Within MS-B86bl, Ta8In [I4/mmm] is found to have a unit cell volume (Z = 2) of 327.3 Å³.

Within r2SCAN+rVV10, WDyO4Cl [#12] is found to have a unit cell volume (Z = 4) of 478.0 Å³ and a volume per atom of 17.07 Å³.

CdSnP2 [Pmn21] was studied in r²SCAN, where its cell volume equals 206.2 Å³ and its number of formula units Z equals 2.

Within PET-OMat-S (machine-learned potential), VRu2Ta2N5 [#187] is found to have a conventional cell volume of 103.1 Å³ and a number of atoms in the cell of 10.